Computed values

La7CrTi8Sb8O48 in P312 / r2SCANh / unit-cell volume 936.0 Å³ / number of formula units Z 1
gamma2′-AuCd / DFT-PBEsol / unit-cell volume 72.94 Å³ / number of atoms in the cell 4 / volume per atom 18.23 Å³
PtCoAl4 in I422 / EAM (force field) (remark: doubtful: it relaxed to a cell whose proportions differ from the given one's by over 8%) / unit-cell volume 194.4 Å³ / number of formula units Z 2
GeSn2N4 in P21/m / DFT (LDA) / unit cell volume (14 atoms) 206.2 Å³ / volume per atom 14.73 Å³
Co31Pt9Cu6Ge2 in Cm / DFT-r2SCAN / cell volume V (Z = 2) 1146 Å³ / volume per atom 11.94 Å³
Sr2NiCuP2 in P-6m2 / PET-OMat-S (machine-learned potential) / conventional cell volume (Z = 1) 123.2 Å³
CsRb2MgBr5 in Immm / DFT-PBEsol / volume of the conventional unit cell (18 atoms) 648.9 Å³ / volume per atom 36.05 Å³
1T-hafnium disulfide / r2SCAN+D3(BJ) / cell volume (Z = 1) 67.05 Å³
Co3Pt3Cu6B5 in P-62m / DFT-PBE / volume of the unit cell (Z = 1) 182.1 Å³
CeAsS in P4/nmm / CHGNet 0.3.0 (machine-learned potential) / volume of the conventional unit cell 131.2 Å³ / number of formula units Z 2
CsCuSeBr6 in C2 / r2SCAN+rVV10 / conventional cell volume (18 atoms) 619.2 Å³
Sc2MgRh in P4/mmm / DFT-r2SCAN / unit cell volume (Z = 1) 80.00 Å³ / volume per atom 20.00 Å³
HfTiV2Ge2 in I4mm / DFT-PBEsol / cell volume 184.9 Å³ / number of formula units Z 2
zinc-blende silver bromide / DFT-PBEsol / cell volume V (Z = 4) 231.1 Å³ / volume per atom 28.89 Å³
Li2PdO2 in Immm / SevenNet-l3i5 (machine-learned potential) / unit-cell volume 107.8 Å³ / number of formula units Z 2
W3SnS4Te4 in P3m1 / r2SCAN+D3(BJ) / volume of the unit cell (Z = 1) 272.8 Å³
cubic aluminum antimonide / r2SCAN+D3(BJ) / unit cell volume (Z = 4) 233.1 Å³
GeSiO4 in Cmmm / SCAN / unit cell volume (12 atoms) 102.8 Å³
BaLaZn2Sn2 in P-3m1 / DFT-r2SCAN / volume of the conventional unit cell (6 atoms) 173.9 Å³
Fe5In in P-3m1 / optB88-vdW / unit cell volume (6 atoms) 77.89 Å³
Ti7N8 in Cmmm / DFT-r2SCAN / unit cell volume 595.8 Å³ / number of formula units Z 4 / volume per atom 9.930 Å³
Zr6GaSi in P-6m2 / DFT-PBEsol / cell volume 156.3 Å³ / number of atoms in the cell 8
Cr2AgS4 in C2/m / DFT-r2SCAN / unit cell volume 257.7 Å³ / number of atoms in the cell 14
Zn4Cd6SeSTe8 in P1 / DFT-PBEsol / unit cell volume 598.9 Å³ / number of atoms in the cell 20
FeCoB2 in Pmc21 / DFT-PBE / unit cell volume (Z = 2) 63.23 Å³
SiGe2N4 in P21/m / DFT-PBE / volume of the unit cell 167.9 Å³ / number of atoms in the cell 14
Mg5Ni in P4/mmm / DFT-PBEsol / unit-cell volume 115.9 Å³ / number of atoms in the cell 6
Zr3TiPt4Pd8 in I4/mmm / DFT-PBEsol / cell volume 494.3 Å³ / number of atoms in the cell 32
NaLiB12C2 in Pm / DFT-r2SCAN / volume of the conventional unit cell 123.4 Å³ / number of formula units Z 1 / volume per atom 7.710 Å³
Ga5AsSb4 in R3m / SG4 / volume of the conventional unit cell (hexagonal axes) 816.6 Å³ / number of atoms in the cell 30
Cs2AgGaF6 in Fm-3m / DFT-r2SCAN / volume of the conventional unit cell 680.0 Å³ / number of formula units Z 4 / volume per atom 17.00 Å³
Ge3Si2 in R-3m / DFT-r2SCAN / unit cell volume (hexagonal axes, 30 atoms) 649.0 Å³